Calculated properties

formula & symmetry & theory & result \\
\hline
ZnBeSe2 & P-4m2 & r2SCAN meta-GGA & Be quadrupolar coupling magnitude 0.121 MHz; position of the highest-frequency peak in the beryllium NQR spectrum 0.060 MHz; principal EFG component V$_{zz}$ at the Se site -2.14 ×10²¹ V/m²; Se-site field-gradient asymmetry parameter 0.08 \\
Tl2PbNb2O7 & C2/m & r2SCAN+rVV10 & Nb quadrupolar coupling magnitude 56.4 MHz; position of the highest-frequency peak in the niobium NQR spectrum 9.36 MHz \\
W$_{2}$CuLuO$_{8}$ & P2/c, No. 13 & r2SCAN meta-GGA & Cu quadrupolar coupling magnitude 10.4 MHz; position of the highest-frequency peak in the copper NQR spectrum 5.62 MHz; principal EFG component V$_{zz}$ at the W site 21.5 ×10²¹ V/m²; W-site field-gradient asymmetry parameter 0.73 \\
HPOCl$_{3}$AsF$_{6}$ & Pnma, No. 62 & r2SCAN+rVV10 & As quadrupolar coupling magnitude 23.6 MHz; position of the highest-frequency peak in the arsenic NQR spectrum 11.8 MHz; principal EFG component V$_{zz}$ at the P site -2.94 ×10²¹ V/m²; P-site field-gradient asymmetry parameter 0.32; principal EFG component V$_{zz}$ at the O site 12.4 ×10²¹ V/m²; O-site field-gradient asymmetry parameter 0.64 \\
CoZnSb & Pnma & r2SCAN meta-GGA & Zn quadrupolar coupling magnitude 16.5 MHz; position of the highest-frequency peak in the zinc NQR spectrum 4.54 MHz; principal EFG component V$_{zz}$ at the Sb site -7.74 ×10²¹ V/m²; Sb-site field-gradient asymmetry parameter 0.67; Sb quadrupolar coupling magnitude 102 MHz; position of the highest-frequency peak in the antimony NQR spectrum 28.4 MHz \\
Ga$_{5}$CrLa & P4/mmm, No. 123 & r2SCAN meta-GGA & Cr quadrupolar coupling magnitude 3.66 MHz; position of the highest-frequency peak in the chromium NQR spectrum 1.83 MHz \\
Ca2NiCu3Ge4 & P-4m2 & r2SCAN meta-GGA & Ni quadrupolar coupling magnitude 0.812 MHz; position of the highest-frequency peak in the nickel NQR spectrum 0.406 MHz \\
Pb$_{3}$GeBr$_{6}$Cl$_{2}$ & C2/m, No. 12 & r2SCAN+rVV10 & Cl quadrupolar coupling magnitude 14.3 MHz; position of the highest-frequency peak in the chlorine NQR spectrum 7.80 MHz \\
MoCrF$_{5}$ & P2$_{1}$/c, No. 14 & r2SCAN+U & Mo quadrupolar coupling magnitude 2.51 MHz; position of the highest-frequency peak in the molybdenum NQR spectrum 0.736 MHz \\
Co$_{5}$NiMgO$_{12}$ & P1, No. 1 & r2SCAN+U+rVV10 & Ni quadrupolar coupling magnitude 11.3 MHz; position of the highest-frequency peak in the nickel NQR spectrum 5.90 MHz \\
TcAg$_{2}$TlCl$_{8}$ & P-1, No. 2 & r2SCAN+rVV10 & Tc quadrupolar coupling magnitude 10.1 MHz; position of the highest-frequency peak in the technetium NQR spectrum 1.68 MHz \\
PtNb$_{2}$Zr$_{2}$ & I4/mmm, No. 139 & r2SCAN meta-GGA & Nb quadrupolar coupling magnitude 50.5 MHz; position of the highest-frequency peak in the niobium NQR spectrum 8.42 MHz \\
AlZn$_{4}$Ca$_{2}$Si$_{3}$ & P-4m2, No. 115 & r2SCAN meta-GGA & Al quadrupolar coupling magnitude 11.0 MHz; position of the highest-frequency peak in the aluminum NQR spectrum 3.31 MHz \\
ScCa$_{2}$NaCl$_{8}$ & P2/m, No. 10 & r2SCAN+rVV10 & Ca quadrupolar coupling magnitude 0.805 MHz; position of the highest-frequency peak in the calcium NQR spectrum 0.161 MHz; principal EFG component V$_{zz}$ at the Sc site 1.95 ×10²¹ V/m²; Sc-site field-gradient asymmetry parameter 0.20; Sc quadrupolar coupling magnitude 10.4 MHz; position of the highest-frequency peak in the scandium NQR spectrum 2.22 MHz \\
GaPtSr$_{2}$N & P2$_{1}$/m, No. 11 & r2SCAN meta-GGA & N quadrupolar coupling magnitude 1.08 MHz; position of the highest-frequency peak in the nitrogen NQR spectrum 0.866 MHz \\
C$_{4}$H$_{20}$I$_{8}$N$_{2}$O$_{4}$Sb$_{2}$ & P2$_{1}$/c, No. 14 & r2SCAN+rVV10 & Sb quadrupolar coupling magnitude 69.6 MHz; position of the highest-frequency peak in the antimony NQR spectrum 20.2 MHz \\
Cr$_{2}$AlTl$_{3}$Se$_{6}$ & C2/m, No. 12 & r2SCAN meta-GGA & Cr quadrupolar coupling magnitude 2.63 MHz; position of the highest-frequency peak in the chromium NQR spectrum 1.32 MHz \\
Ti$_{2}$NiAg$_{2}$S$_{6}$ & P-31m, No. 162 & r2SCAN meta-GGA & S quadrupolar coupling magnitude 6.02 MHz; position of the highest-frequency peak in the sulfur NQR spectrum 3.28 MHz \\
Zn$_{2}$Ag$_{3}$Sr & Cmcm, No. 63 & r2SCAN meta-GGA & Zn quadrupolar coupling magnitude 4.41 MHz; position of the highest-frequency peak in the zinc NQR spectrum 1.18 MHz \\
MoLuO$_{4}$Cl & P-1, No. 2 & r2SCAN meta-GGA & Mo quadrupolar coupling magnitude 1.97 MHz; position of the highest-frequency peak in the molybdenum NQR spectrum 0.581 MHz; principal EFG component V$_{zz}$ at the Cl site 4.41 ×10²¹ V/m²; Cl-site field-gradient asymmetry parameter 0.81; Cl quadrupolar coupling magnitude 8.71 MHz; position of the highest-frequency peak in the chlorine NQR spectrum 4.81 MHz \\
V$_{2}$AgTlO$_{6}$ & C2/c, No. 15 & r2SCAN meta-GGA & V quadrupolar coupling magnitude 4.81 MHz; position of the highest-frequency peak in the vanadium NQR spectrum 1.02 MHz \\
Ti3Nb3Ir2 & R32 & r2SCAN meta-GGA & Nb quadrupolar coupling magnitude 122 MHz; position of the highest-frequency peak in the niobium NQR spectrum 20.4 MHz \\
RuYLa$_{2}$Ca & P4/mmm, No. 123 & r2SCAN meta-GGA & Ru quadrupolar coupling magnitude 26.1 MHz; position of the highest-frequency peak in the ruthenium NQR spectrum 7.82 MHz \\
Ti8PdSi2Bi4 & I-42m & r2SCAN meta-GGA & Pd quadrupolar coupling magnitude 2.46 MHz; position of the highest-frequency peak in the palladium NQR spectrum 0.738 MHz; principal EFG component V$_{zz}$ at the Si site 3.44 ×10²¹ V/m²; Si-site field-gradient asymmetry parameter 0.18; principal EFG component V$_{zz}$ at the Bi site -15.2 ×10²¹ V/m²; Bi-site field-gradient asymmetry parameter 0.89 \\